Computed values

[r2SCAN] tetragonal aluminum vanadate (AlVO4) [#82]: powder SHG coefficient = 2.39 pm/V, max. d_SHG (all polarizations parallel) = 3.27 pm/V, Miller's ratio = 0.748 pm/V
[r2SCAN] hexagonal SrZnOSe [#186]: powder SHG coefficient = 2.64 pm/V, max. d_SHG (all polarizations parallel) = 5.35 pm/V, Miller's ratio = 0.048 pm/V
[r2SCAN] Ge5Si11 [P1]: powder SHG coefficient = 0.92 pm/V, max. d_SHG (all polarizations parallel) = 1.69 pm/V, Miller's ratio = 0.001 pm/V
[r2SCAN] orthorhombic Ca2NbO3N [#36]: powder SHG coefficient = 9.76 pm/V, max. d_SHG (all polarizations parallel) = 21.4 pm/V, Miller's ratio = 0.236 pm/V
[r2SCAN] CdGeN2 [Pna21]: powder SHG coefficient = 3.21 pm/V, max. d_SHG (all polarizations parallel) = 4.99 pm/V, Miller's ratio = 0.024 pm/V
[r2SCAN] orthorhombic BaAl4O7 [#62]: powder SHG coefficient = 0.00 pm/V, max. d_SHG (all polarizations parallel) = 0.00 pm/V